According to r²SCAN, Al1 Nb2 Sc1 (space group P4/mmm) has an Im ε_inter at ħω = 0.5 eV of 101, an Im ε_inter at ħω = 0.75 eV of 73, an Im ε_inter at ħω = 1 eV of 46, an Im ε_inter at ħω = 1.25 eV of 38, an Im ε_inter at ħω = 1.5 eV of 29 and an Im ε_inter at ħω = 2 eV of 23.

At the r²SCAN level, KCuO (space group I4/mmm) shows an electron Fröhlich coupling constant of 2.11, an electron polaron binding energy E_p of 62 meV, a conduction-band polaron mass of 0.93 m_0, a hole–LO-phonon Fröhlich coupling α_h of 6.19 and a mean polar LO phonon energy of 28 meV.